First-principles data

At the HSE06 level, (C10H10N2)(C4O4) in P-1, no. 2 shows a calculated energy gap of 3.27 eV. According to r2SCAN+rVV10, K3TaTe3S in R3m, no. 160 has a mean atomic volume of 36.0 Å³/atom. At the r2SCAN+D4 level, trigonal Ge2Sb2Te5 shows a hyperbolic bandwidth of 0.00 eV, a chroma of 1, a L* colour parameter of 87, a color coordinate a* of -1, a CIE 1976 colour parameter b* of -1 and a solar absorptivity of a planar surface of 35 %. At the r2SCAN level, Sc5SiTe4 in I4/m, no. 87 shows a modulus of rigidity (G) of 38.2 GPa, a Young's modulus E of 95.6 GPa, a Poisson's ratio σ of 0.25, a crystal density of 5.14 g/cm³, a B of 63.7 GPa and a Ranganathan–Ostoja-Starzewski anisotropy index of 0.50. At the an independent-particle absorption spectrum (r2SCAN+U) level, 3R-CuFeO2 shows a photovoltaic efficiency limit for an absorber thickness of 100 nm of 20.8 %. At the r2SCAN level, Zr2Ni6Ga in P-3m1, no. 164 shows a L* (CIELAB colour) of 82, an a* of -2, a CIELAB b* (+ yellow, − blue) of 5 and a CIE 1976 a,b chroma of 5. At the r2SCAN+rVV10 level, amorphous Ta0.71Ti0.23Ba0.06O2.29 (remark: a learned potential made the glass) shows a mass per unit volume of 6.728 g/cm³, an elastic modulus of 89.968 GPa, a cation coordination number (mean) of 5.762, a mean bond distance of 2.032 angstrom and a formation energy E_f of -3.108 eV per atom. According to r2SCAN, Ca3Ni7C2 in R-3m, no. 166 has a modulus of rigidity (G) of 52.4 GPa, a Young's modulus E of 137 GPa, a Poisson's ratio σ of 0.30, a crystal density of 5.89 g/cm³, a B of 117 GPa and a Ranganathan–Ostoja-Starzewski anisotropy index of 0.43. According to r2SCAN, AgTi2S4 in Fd-3m, no. 227 has an interband part of Im ε(ω) at a photon energy of 3 eV of 7.4 and an interband part of Im ε(ω) at a photon energy of 5 eV of 9.5. According to r2SCAN, CrCo2 in Cmcm has a free-carrier plasma frequency of 2.10 eV, a √⟨v_F²⟩ of 1.69 ×10⁵ m/s, a λ × ρ0 of 21.4 ×10⁻¹⁶ Ω m², a minimum unscreened plasma frequency of 1.82 eV, a highest plasma frequency ωp in any direction of 2.41 eV and an electrical resistivity times electron mean free path (ρ·λ) for transport along the best axis of 17.2 ×10⁻¹⁶ Ω m². At the MACE-MPA-0 (machine-learned potential) level, CsKOsO4 in I-4, no. 82 (in the unit cell of CsRbOsO4) shows a frequency of the lowest Γ-point optical mode (negative values denote imaginary frequencies) of 51.56 cm-1. At the r2SCAN+U level, ZnFe2(PO4)2 in C2/c shows an energy above the convex hull of 37 meV per atom and a crystal density of 4.17 g/cm³. At the r2SCAN level, La2NiIr3Ga4 in P-4m2, no. 115 shows a reflectivity for light of wavelength 450 nm of 54 %, a reflectivity for light of wavelength 550 nm of 54 %, a reflectivity for light of wavelength 633 nm of 51 % and a reflectivity for light of wavelength 650 nm of 52 %. At the r2SCAN level, AgZnIn4 in P4/mmm, no. 123 shows a g(EF) of 0.36 per eV per atom. At the PBEsol level, MnAg5 in Cmmm, no. 65 shows a mean atomic volume of 16.3 Å³/atom. According to r2SCAN, PdPt3Ag2 in P-3m1, no. 164 has a Fermi-level DOS projected onto Pd 4d orbitals (per eV per Pd atom) of 1.26, a Fermi-level DOS projected onto Pt 5d orbitals (per eV per Pt atom) of 0.72 and a Fermi-level DOS projected onto Ag 4d orbitals (per eV per Ag atom) of 0.050. According to r2SCAN, the (100) surface of Heusler Co2MnGa in Fm-3m (ending in MnGa over 2 Co) has a WF of 3.76 eV. At the r2SCAN level, BeSiP2 in P-4m2, no. 115 (temperature: 300) shows a maximum directional lattice thermal conductivity at 300 K from the Boltzmann transport equation with r2SCAN of 159.61 W/m-K, an average lattice thermal conductivity κL at 300 K without isotope scattering (Boltzmann transport equation, r2SCAN) of 148.72 W/m-K, a 4-phonon to total scattering rate ratio for heat-carrying modes (phonon BTE, r2SCAN, 300 K) of 5.7 %, a phonon mean free path at 50% cumulative lattice thermal conductivity at 300 K (BTE, r2SCAN) of 280.7 nm, a r2SCAN-BTE κl ∥ a at 300 K of 159.61 W/m-K and a lattice contribution to the thermal conductivity along b at 300 K (Boltzmann transport, r2SCAN meta-GGA) of 159.61 W/m-K. According to r2SCAN, ScGa2Al2 in I4/mmm, no. 139 has an elastic stiffness constant C11 of 100.4 GPa, an elastic stiffness constant C12 of 94.80 GPa, an elastic stiffness constant C13 of 58.57 GPa, an elastic stiffness constant C33 of 148.2 GPa and an elastic stiffness constant C44 of -8.09 GPa. At the r2SCAN+rVV10, at 300 K with vibrations level, Cu4Mn13Al11Te32 in P-4, no. 81 shows a r2SCAN volume at 300 K including vibrational effects of 30.22 Å³/atom. At the HSE06+D3(BJ) level, Sn2O3 in C2/m, no. 12 shows a frequency of the lowest Γ-point optical mode (negative values denote imaginary frequencies) of 73.63 cm-1. According to r2SCAN+rVV10 with HSE06 band edges, a Pd (111)/Al2SiO5 (101) (andalusite type) stack has a Schottky barrier height for electrons of 3.51 eV. According to r2SCAN, Pd3Pt12Ga in P4/mmm, no. 123 has a bulk modulus K of 247 GPa. At the r2SCAN level, Ca2RhTiO6 in P21/c (at 600 K) shows a frequency at 50% cumulative lattice thermal conductivity of 83 cm-1 and a frequency at 90% cumulative lattice thermal conductivity of 203 cm-1.